formula & space group & method & total magnetic moment [μB/formula unit] \\
\hline
Ca$_2$VO$_3$Cl & P4/nmm & DFT-r2SCAN & 0.00 \\